Calculated properties

r2SCAN gives monoclinic Sr2BiRhO6 (space group C2/m) a mass per unit volume of 7.17 g/cm3, an energy above the convex hull of competing phases of 41 meV per atom and a cohesive energy of the solid of 4.70 eV/atom.
r²SCAN+U predicts that tetragonal strontium ferromolybdate (space group I4/m) has a mass per unit volume of 5.71 g/cm3, an energy above the convex hull of competing phases of 6 meV per atom and a total density of states (TDOS) at EF of 0.10 per eV per atom. As measured, it has a density of 5714 kg/m³ (tetragonal double perovskite).
r2SCAN predicts that monoclinic HfInGa2 (space group P2/m) has a mass per unit volume of 9.14 g/cm3, an energy above the convex hull of competing phases of 28 meV per atom, a cohesive energy of the solid of 3.96 eV/atom and a total density of states (TDOS) at EF of 0.27 per eV per atom.
r2SCAN gives monoclinic ordered AgBe3Ga0.5Al0.5O5 (space group Pm) a mass per unit volume of 5.07 g/cm3, an energy above the convex hull of competing phases of 38 meV per atom and a cohesive energy of the solid of 5.64 eV/atom.
PBEsol gives hexagonal ZnPd2In (space group P6_3/mmc) a mass per unit volume of 9.586 g/cm3, an avg. NN distance rNN of 2.589 angstrom, a cell parameter a of 4.490 angstrom, a lattice constant c of 7.799 angstrom and a minimum distance from Pd to any other atom of 2.564 angstrom.
r2SCAN gives ZnAu2SnS4 (space group I-42m) a mass per unit volume of 6.49 g/cm3, an energy above the convex hull of competing phases of 174 meV per atom, a cohesive energy of the solid of 3.22 eV/atom and a total density of states (TDOS) at EF of 0.01 per eV per atom.
r2SCAN gives monoclinic CaLu3AlSiO9 (space group P2_1/c) a mass per unit volume of 6.52 g/cm3.
HSE06 predicts that monoclinic YSc4InN6 (space group Pm) has a mass per unit volume of 5.372 g/cm3, an avg. NN distance rNN of 2.244 angstrom, a cell parameter a of 5.628 angstrom, a lattice constant b of 3.245 angstrom, a lattice constant c of 7.914 angstrom and a conventional unit-cell parameter β of 90.11 °.